First-principles data

formula	symmetry	system	functional	remark	result
monoclinic PbVI4	C2/m	-	r2SCAN+SOC	-	Pb orbital moment for magnetization along the b axis -0.003 μ_B; V orbital moment for magnetization along the b axis 0.011 μ_B
orthorhombic K2AgSb	Cmcm	for T = 300 K	r2SCAN+rVV10	-	lattice component of thermal conductivity (κl) 1.1 W/m·K; isotopically pure lattice thermal conductivity 1.1 W/m·K; lattice thermal conductivity of a polycrystal with 100 nm grains 0.83 W/m·K; lattice component of thermal diffusivity 0.89 mm²/s; heat capacity at constant volume (Cv) 1.22 MJ/(m³ K); heat-capacity-weighted anharmonic linewidth-to-frequency ratio in percent 4.5
trigonal MgHgSe2	P3m1	Hg(Se) center, on the 1b lattice site, (x, y, z) = (1/3, 2/3, 0.11)	r2SCAN+rVV10 with HSE06 band edges	further charges may be stable	(2+/0) defect level above the top of the valence band 0.81 eV; (2+/0) defect level below the bottom of the conduction band 0.33 eV
tetragonal Na2BeGeS4	I-4	-	r2SCAN meta-GGA	-	conduction-band effective mass parallel to the ab plane 3.9 mₑ; effective mass of electrons along the crystallographic c axis 1.1 mₑ
orthorhombic RaSi6N8	Imm2	-	r2SCAN shifted to the HSE06 gap	-	refractive index at 589 nm for light polarized along a 2.08; refractive index along the b axis at 589 nm 2.10; RI at 589 nm (along c) 2.12
orthorhombic LaCuAuGa2	Imm2	-	r2SCAN meta-GGA	-	number of 5d electrons per gold atom in filled states 9.6; EF-referenced center of mass of the occupied Au 5d partial DOS -4.92 eV; number of 4s electrons per gallium atom in filled states 1.2; EF-referenced center of mass of the occupied Ga 4s partial DOS -6.38 eV; number of 4p electrons per gallium atom in filled states 2.3; EF-referenced center of mass of the occupied Ga 4p partial DOS -2.85 eV
B2 TiRu	-	-	r2SCAN meta-GGA	doubtful: two programs disagree under PBEsol	real refractive index (589 nm) 5.712; imaginary part of the refractive index at 193 nm 2.865
tetragonal RhGa5	I4/mcm	-	r2SCAN meta-GGA	-	mean net atomic charge of Rh from Bader analysis -1.02 e; mean net atomic charge of Ga from Bader analysis 0.20 e
orthorhombic TiMnGe	Pnma	-	r2SCAN meta-GGA	-	net magnetic moment μ 0.00 Bohr magnetons per atom
orthorhombic Y3RhPd2InSn2 (110) surface	Amm2	7.1 Å thin film	r2SCAN+SOC	-	density of states within about 0.2 eV of the Fermi energy 0.465 states/eV per atom
triclinic Ba4La3F17	P1	Ba(La) center, Wyckoff position 1a (0.34, 0.21, 0.91)	r2SCAN with HSE06 band edges	further charges may be stable; Its formation energy is below zero at every Fermi level, so either the crystal takes up this defect in bulk, or a competing phase that would limit it isn't listed	unpaired electron count at charge 0 1; unpaired electron count at charge -1 0.00
Hf0.6Al0.4O1.31N0.33 gate dielectric on 4H-SiC	-	-	r2SCAN meta-GGA	a learned potential made the glass	mass density of the insulator 7.179 g/cm³; ε_inf (insulator) 4.066
tetragonal ZrTaAg	P4/nmm	-	r2SCAN meta-GGA	-	average interband ε₂ between 800 and 2500 nm 27
trigonal Cs2LiRhF6	P-3m1	-	PBE0-1/3	-	theoretical smallest direct gap 6.772 eV
orthorhombic GaAlAsSb (010) surface	Pmc21	14.4 Å thin film	HSE06 hybrid DFT	-	surface formation energy 0.49 J m-2
monoclinic InAl3P2SbAs	Cm	-	r2SCAN meta-GGA	-	mh* (harmonic average over directions) 0.256 mₑ; GH 40.02 GPa; polycrystalline Young's modulus (Hill) 101.1 GPa; alloy formation enthalpy from the Cm parent compounds InAl3P2As2 and InAl3P2Sb2 0.249 meV per atom; ν_VRH 0.263; hardness (Vickers, empirical estimate) 6.044 GPa
monoclinic Pd5BH4	C2/m	-	PBEsol with the coupling to phonons	-	Sommerfeld constant γ 7.61 mJ/(mol K²)
tetragonal C3H9In	P42/n	at a pressure of 1.5 GPa	DFT-LDA	doubtful	mh* (harmonic average over directions) 1.450 mₑ
hexagonal Ba2SrAu6	P6/mmm	-	r2SCAN meta-GGA	-	bulk modulus K 53 GPa
trigonal CAS2	P-3	-	DSH	-	theoretical energy gap 9.37 eV
tetragonal LaPd2AlSn	P4/nmm	-	r2SCAN meta-GGA	-	absorptive part of the interband relative permittivity at 0.5 eV 62; absorptive part of the interband relative permittivity at 0.75 eV 57; absorptive part of the interband relative permittivity at 1 eV 37; absorptive part of the interband relative permittivity at 1.25 eV 29; absorptive part of the interband relative permittivity at 1.5 eV 25; absorptive part of the interband relative permittivity at 2 eV 12
tetragonal MgPt2Ga	I4/mmm	-	r2SCAN meta-GGA	metallic, and in good metals electrons carry most of the heat	Wiedemann–Franz estimate of κe at T = 300 K 130 W/m·K; ratio of bulk modulus to shear modulus 2.60; vl 4.38 km s⁻¹; transverse sound velocity 2.21 km s⁻¹; average sound velocity 2.48 km s⁻¹; Debye temperature 300 K; glass limit of κ_lat 0.81 W/m·K
Dy/AlSb(001) interface	-	-	r2SCAN meta-GGA	-	interfacial energy per unit area (γ_int) -2.22 J m-2
orthorhombic La3BC2N	Cmcm	-	r2SCAN meta-GGA	-	theoretical energy gap 0.00 eV